First-principles data

Formula & Space group & Case & Functional & Remark & Mean electron mass [electron masses] \\
\hline
Sn$_{3}$Hf$_{2}$S$_{4}$Se$_{6}$ & P3m1, trigonal & -1.5% biaxial strain in the (0001) plane & r2SCAN+rVV10 & - & 0.48 \\
K3AcPu2O9 & P3m1 & - & r2SCAN meta-GGA & - & 30.00 \\
ordered TiAuAl$_{0.5}$Ga$_{0.5}$ & P-4m2, tetragonal & - & WC & doubtful & 0.66 \\
ZnCeKTe$_{3}$ & Cmcm, orthorhombic & - & r2SCAN+rVV10 & - & 17.00 \\